DFT results

GW (G₀W₀@r2SCAN) predicts that KI (space group Fm-3m) has a calculated band gap of 6.57 eV. In the lab, it shows a band gap of 6.34 eV (rock salt, mostly low-temperature values).

HSE gives NbSe$_{5}$ (space group Cmcm) a calculated band gap of 0.00 eV.